DFT (r2SCAN) run on orthorhombic Ba₅Au₂Ge₂ (barium gold germanide) (Cmce, no. 64) finished: D(EF) with spin-orbit interaction = 0.76 per eV per atom
DFT (r2SCAN) run on orthorhombic CsZn₂HP₂O₈ (Cmce, no. 64) (remark: has imaginary modes) finished: electronic dielectric constant = 2.52, refractive index = 1.59, birefringence magnitude = 0.017, sub-bandgap reflectance = 0.051, high-frequency polarizability α∞ = 16.4 Å³ per formula unit, ωLO,max = 1492 cm-1
DFT (r2SCAN) run on cubic TiNbFe₄ intermetallic (F4̄3m, no. 216) finished: colour parameter L* = 81, a* value = -1, b* = 4, C* (CIELAB color) = 4
DFT (r2SCAN) run on triclinic BaCoRuO₅ (barium cobalt ruthenium oxide) (P1̄, no. 2) finished: average on-site plus induced spin moment μs per Co = 3.45 μB
DFT (r2SCAN) run on Sc8Ru2Ag (Imm2) finished: mean imaginary part of the interband dielectric function from 800 to 2500 nm = 26
r2SCAN with HSE06 band edges run on monoclinic SnTaO₃ (tin tantalum oxide) (C2, no. 5), V_{O}, 4c position, (x, y, z) = (0.05, 0.33, 0.33), growth chemical potentials minimizing the defect's E_form finished: defect formation energy ΔHD,q (q = +2, EF = EV) = 0.18 eV, defect formation energy ΔHD,q (q = +1, EF = EV) = 0.24 eV, defect formation energy ΔHD,q (q = 0, EF = EV) = 0.30 eV
DFT (r2SCAN) run on AgAuF (P3m1) finished: unscreened plasma energy of the conduction electrons = 4.65 eV, lowest principal unscreened plasma frequency = 2.27 eV, threshold photon energy ħω_ib for interband absorption = 1.44 eV, solar absorptance αs (opaque) = 55 %, light transmittance τv of a 10 nm layer = 54 %, hyperbolic spectral bandwidth Δ(ħω) = 0.66 eV
DFT (r2SCAN) run on orthorhombic SbO₂(OH) (Fdd2, no. 43) finished: Bader partial charge averaged over Sb sites = 3.16 e, Bader partial charge averaged over O sites = -1.26 e, Bader partial charge averaged over H sites = 0.63 e
DFT (LDA) run on monoclinic Ge₇Si₅ (Pm, no. 6) finished: orientationally averaged effective hole mass (harmonic average) = 0.117 mₑ
r2SCAN+SOC run on orthorhombic LaYZr₂O₇ (lanthanum yttrium zirconium oxide) (Imma, no. 74), holes in the valence band finished: Seebeck coefficient at room temperature and a carrier concentration of 1e+18 cm⁻³ = 697 μV K⁻¹, Seebeck coefficient at room temperature and a carrier concentration of 1e+19 cm⁻³ = 500 μV K⁻¹, Seebeck coefficient at room temperature and a carrier concentration of 1e+20 cm⁻³ = 314 μV K⁻¹, Seebeck coefficient at room temperature and a carrier concentration of 1e+21 cm⁻³ = 149 μV K⁻¹
DFT (r2SCAN) run on triclinic NaPdF₃ (sodium palladium fluoride) (P1̄, no. 2) finished: cell volume per atom = 14 Å3/atom
r2SCAN with HSE06 band edges run on β-ruthenium tetraphosphide (P1̄, no. 2), Ge_{P}, 2i site at (0.21, 0.7, 0.88), under the growth conditions most favorable for the defect finished: defect formation energy with EF halfway between the VBM and CBM = 0.88 eV
r2SCAN with HSE06 band edges run on orthorhombic MgHf₂O₅ (magnesium hafnium oxide) (Cmcm, no. 63), Li_{Mg} finished: emission FWHM at room temperature for electron capture in charge state 0 = 0.80 eV
DFT (r2SCAN) run on rhombohedral Ba₄Pd₃ intermetallic (R3̄m, no. 166) finished: g(EF) = 0.41 per eV per atom
DFT (r2SCAN) run on Ra2CeRuO6 (Fm-3m) finished: distance to the convex hull = 5 meV/atom, cohesive energy = 5.71 eV/atom, calculated density = 8.50 g/cm^3, formation enthalpy with spin-orbit coupling = -2.690 eV/atom
DFT (r2SCAN) run on tetragonal ZrRh₂IrB (zirconium rhodium iridium boride) (P4/mmm, no. 123) finished: EFG Vzz (Zr) = 1.81 ×10²¹ V/m², quadrupole asymmetry parameter for zirconium = 0.00, magnitude of e²qQ/h at the Zr site = 7.71 MHz, position of the highest-frequency peak in the zirconium NQR spectrum = 2.31 MHz, EFG Vzz (Rh) = -2.92 ×10²¹ V/m²